Crystal & Space group & Case & Theory & Remark & Result \\
\hline
rhombohedral Sn2AsTe(11-20) & R-3m & 6.3 Å thick film & r2SCAN meta-GGA & - & N(E) within ~0.2 eV of EF 0.366 states/eV per atom \\
orthorhombic Al3TlInSb5 & Imm2 & - & DFT (PBEsol) & without LO-TO splitting & highest Γ-point phonon frequency 316 cm⁻¹ \\
monoclinic TaAgLi2SeS3 & Cm & ordering with Cm symmetry, 50% of pairs unlike & HSE06 hybrid DFT & - & calculated band gap 1.20 eV \\
triclinic Er2Te5O13 & P-1 & - & r2SCAN+rVV10 & - & in-plane effective electron mass m*e,∥ 1.5 m_0; electron effective mass mn* (density of states) 1.3 m_0; Nc at 300 K 3.6e+19 cm⁻³; energy difference between the first and second conduction bands 0.18 eV; mh 2.4 m_0; in-plane hole effective mass m*h,∥ 3.0 m_0 \\